amorphous P0.6Zr0.4O2.3/4H-SiC insulator-semiconductor interface by dielectric-dependent PBE0 (remark: a learned potential made the glass) -> calculated E_g of the dielectric 7.579 eV
amorphous phosphorus pentoxide/InGaSb2 insulator-semiconductor interface by dielectric-dependent PBE0 (remark: a learned potential made the glass; this method failed its lab check) -> calculated E_g of the dielectric 8.908 eV
amorphous Be2Tm2O5/gallium nitride insulator-semiconductor interface by dielectric-dependent PBE0 (remark: a learned potential made the glass; 4f levels left out) -> calculated E_g of the dielectric 6.415 eV
amorphous ScN0.39O0.91/gallium nitride insulator-semiconductor interface by dielectric-dependent PBE0 (remark: a learned potential made the glass) -> calculated E_g of the dielectric 3.97 eV
amorphous Zr0.7Ta0.3O2.15 on Si3Ge by dielectric-dependent PBE0 (remark: a learned potential made the glass; this method failed its lab check) -> calculated E_g of the dielectric 5.617 eV
amorphous Zr0.7Ti0.3O2 on Si by dielectric-dependent PBE0 (remark: a learned potential made the glass; this method failed its lab check) -> calculated E_g of the dielectric 4.975 eV
amorphous Mg0.7Ta0.3O1.45 on monolayer MoS2 by dielectric-dependent PBE0 (remark: a learned potential made the glass; this method failed its lab check) -> calculated E_g of the dielectric 6.243 eV
amorphous Al0.7Si0.3ON0.43/gallium nitride insulator-semiconductor interface by dielectric-dependent PBE0 (remark: a learned potential made the glass) -> calculated E_g of the dielectric 6.119 eV